Pt2IrO6 in C2/m, #12 / r²SCAN+rVV10 / cell volume V 210.4 Å³ / number of formula units Z 2 / volume per atom 11.69 Å³
BaPd in Fm-3m / r²SCAN+rVV10 / cell volume V 259.1 Å³ / number of atoms in the cell 8
MgBeCd4S6 in Cm / HSE06 / cell volume V (Z = 2) 545.1 Å³
KSc2NbO6 in R3, #146 / PBEsol / cell volume V (hexagonal axes) 380.4 Å³ / number of formula units Z 3 / volume per atom 12.68 Å³